| Compound | Space group | Functional | Result |
|---|---|---|---|
| LaZrAs$_{2}$ | R-3m, No. 166 | DFT (r2SCAN) | unit-cell volume (hexagonal axes, 12 atoms) 292.0 Å³ |
| Cs2NbBr5Cl | I4mm | r²SCAN+rVV10 | unit-cell volume 603.2 Å³; number of atoms in the cell 18 |
| BaMg$_{5}$Sb$_{4}$ | Pmmn, No. 59 | DFT (r2SCAN) | unit-cell volume (Z = 2) 604.2 Å³ |
| Pt | Im-3m | DFT (r2SCAN) | unit-cell volume (2 atoms) 30.96 Å³ |
| tetragonal TlS | I4/mcm | HSE06+D3 | unit-cell volume (Z = 8) 399.0 Å³ |
| Cr$_{4}$Zn | I4/m, No. 87 | DFT (r2SCAN) | unit-cell volume 117.5 Å³; number of formula units Z 2 |
| Rh$_{2}$AuGe | P4/mmm, No. 123 | r²SCAN+rVV10 | unit-cell volume 58.86 Å³; number of atoms in the cell 4; volume per atom 14.71 Å³ |
| PdAu2Sn4 | R-3m | DFT-PBEsol | unit-cell volume (hexagonal axes, Z = 3) 474.3 Å³ |
| Y$_{4}$ZrTiZn$_{6}$ | C2/m, No. 12 | hybrid DFT (HSE06) | unit-cell volume (24 atoms) 508.8 Å³ |
| NbSe2 | C2/m | HSE06+D3(BJ) | unit-cell volume 119.1 Å³; number of atoms in the cell 6 |
| ZrTiNiSi$_{3}$ | Amm2, No. 38 | PET-OMat-S (machine-learned potential) | unit-cell volume 181.8 Å³; number of formula units Z 2; volume per atom 15.15 Å³ |
| RuIrGa$_{2}$ | P4/mmm, No. 123 | DFT-PBEsol | unit-cell volume 54.09 Å³; number of formula units Z 1; volume per atom 13.52 Å³ |